At the r2SCAN level, the Ge–Ge complex (GeAl–GeAl) in alpha-Al2O3 in R-3c, rhombohedral shows a metastable E(+/2+) - E_VBM of 4.55 eV, a metastable E(0/+) - E_VBM of 3.98 eV, a metastable E(-/0) - E_VBM of 5.63 eV, a metastable E(2-/-) - E_VBM of 4.92 eV and a metastable E(3-/2-) - E_VBM of 7.17 eV.